crystal  space group  method  long-wavelength refractive index  high-frequency dielectric constant ε∞  index of refraction at 589 nm  long-wavelength Δn  optical birefringence at 589 nm  photon energy hν at the 1 per micron onset of direct absorption [eV]
Np₃RhRb₂O₁₂  #2  r²SCAN shifted to the HSE06 gap  2.27  5.15  2.22  0.281  0.057  1.53